DFT results

Calculations on Ir2BeAl intermetallic (space group Fm-3m) with r2SCAN meta-GGA yield a total spin moment of 0.00 μB/formula unit.
With r2SCAN meta-GGA, we obtain for Fe5Si2Te2 (space group P4_2/m) a net magnetic moment of 0.01 μB per formula unit.
Calculations on Sc3Os3Cu2Be (space group Imm2) with r2SCAN meta-GGA yield a magnetic moment per formula unit of 0.00 μB.
With r2SCAN+rVV10, we obtain for the bismuth scandium oxide BiSc2O5 (space group Cc) a magnetic moment of 0.00 μB/formula unit.
With r2SCAN meta-GGA, we obtain for the cesium copper chromium oxide Cs3CuCrO4 (space group Amm2) (remark: another spin order may be lower) a total magnetic moment of 3.00 μB per formula unit.
Calculations on Cs3Rh6Pb10 intermetallic (space group R-3m) with DFT (PBE) yield a magnetic moment per formula unit of 0.00 μB.
With r2SCAN meta-GGA, we obtain for K6Fe2Ge5As7 (space group Cm) a total spin moment of 0.00 μB/formula unit.
Calculations on the strontium indium aluminum oxide Sr2InAlO5 (space group Ima2) with r2SCAN meta-GGA yield a total spin moment of 0.00 μB per formula unit.